According to r²SCAN+rVV10, triclinic C21H15NO3 in No. 2 has a mean Bader charge (C) of 0.16 e, a mean Bader charge (H) of 0.10 e, a mean Bader charge (O) of -1.20 e and a mean Bader charge (N) of -1.28 e. At the r2SCAN meta-GGA level, orthorhombic Rb2O2H2SeCl4 in No. 36 shows a calculated least direct gap of 3.40 eV. According to HSE06 hybrid DFT, Au on Li's site in LiAuF4 in C2/c (remark: further charges may be stable) has a transition level above valence band (+2/+1) of 0.01 eV, a transition level below conduction band (+2/+1) of 4.33 eV, a transition level above valence band (+1/0) of 2.24 eV and a transition level below conduction band (+1/0) of 2.09 eV. According to DFT (PBEsol), monoclinic ZnLi2GeS2Se2 in No. 5 has a bulk modulus of 44 GPa. At the r²SCAN+rVV10 level, monoclinic C5H4Cl2Cu3N3 in No. 11 shows an energy above hull of 220 meV/atom, a cohesive energy of 4.66 eV/atom and a density of 2.97 g/cm³. According to HSE06 hybrid DFT, monoclinic VBaTlS4 in No. 11 has a calculated least direct gap of 2.58 eV, a calculated band gap with spin-orbit coupling of 2.43 eV and a calculated least direct gap with spin-orbit coupling of 2.56 eV. According to r2SCAN meta-GGA, tetragonal Ga3Ag5 in No. 115 has a volume of 16.9 Å³ per atom. According to DFT (PBEsol), A15 AuV3 (biaxially strained by +1.2% in the (001) plane) (remark: doubtful: the average over energy may be far from the value at the Fermi level itself, and can even change the other way) has a density of states within about 0.2 eV of the Fermi level of 1.770 states/eV per atom.